DFT results

formula	space group	theory	result
chromium selenide CrSe2	P-3m1	rev-vdW-DF2	unit cell volume (3 atoms) 59.35 Å³; volume per atom 19.78 Å³
NbOs2	P63/mmc	r²SCAN	cell volume V (Z = 2) 91.38 Å³; volume per atom 15.23 Å³
MnCoGe	P63/mmc	MACE-MPA-0 (machine-learned potential)	unit cell volume 75.58 Å³; number of formula units Z 2; volume per atom 12.60 Å³
ZnIn2As2Te	Pmn21	r²SCAN	volume of the conventional unit cell (12 atoms) 342.4 Å³
Mg3Rh	C2/m	r²SCAN	unit cell volume (Z = 4) 290.1 Å³
titanium nitride Ti4N5	C2/m	r²SCAN	cell volume V 373.3 Å³; number of atoms in the cell 36
strontium silver fluoride Sr2AgF7	P21	r²SCAN	unit cell volume 867.0 Å³; number of atoms in the cell 60
scandium titanium bismuth antimonide Sc2Ti2BiSb	I4mm	GGA-PBEsol	unit-cell volume 249.6 Å³; number of formula units Z 2; volume per atom 20.80 Å³
Lu5Pb3	P63/mcm	r²SCAN	unit cell volume 432.3 Å³; number of formula units Z 2
zinc nickel silicide Zn2NiSi	P63/mmc	DFT-LDA	volume of the unit cell (8 atoms) 101.1 Å³; volume per atom 12.64 Å³
Cu16ZnGa6ZrB8S32	P1	r2SCANh	cell volume V 1052 Å³; number of formula units Z 1
CoNiPd2Ge2Si2	Pm	GGA-PBE	volume of the conventional unit cell (Z = 1) 114.8 Å³; volume per atom 14.35 Å³
Ga3AlP2As2	Fmm2	PBEsol+D3	unit cell volume 685.5 Å³; number of atoms in the cell 32
FeB-type TiSi	-	GGA-PBEsol	conventional cell volume (Z = 4) 116.0 Å³
Ca2MgAl2Si3O12	P-1	r²SCAN	cell volume (40 atoms) 429.2 Å³
V4O5F7	P1	r2SCAN+U	cell volume V (16 atoms) 197.1 Å³; volume per atom 12.32 Å³